| Formula | Space group | Theory | Result |
|---|---|---|---|
| V5Ga2C3 | R-3m | r²SCAN | conventional cell volume (hexagonal axes) 336.6 Å³; number of formula units Z 3 |
| monoclinic C1 Cr2 Si2 Y2 | C2/m | GGA-PBEsol | conventional cell volume 217.1 Å³; number of atoms in the cell 14 |
| rhombohedral samarium scandium phosphide (SmScP$_2$) | R$\bar{3}$m | GGA-PBEsol | conventional cell volume (hexagonal axes, Z = 3) 248.7 Å³ |
| chalcopyrite BeSiAs$_2$ | - | r²SCAN | conventional cell volume (Z = 4) 303.0 Å³; volume per atom 18.94 Å³ |